First-principles data

crystal  symmetry  theory  calculated band gap in the semiconducting spin channel [eV]
Am2Ti2O5S2  I4/mmm  r2SCAN  1.41